Simulation summary

L12 MnPd3 (space group Pm-3m) by r2SCAN => total spin moment 4.98 μB/formula unit
GaSeI (space group P3m1, #156) by r²SCAN+rVV10 => total spin moment 0.00 μB/formula unit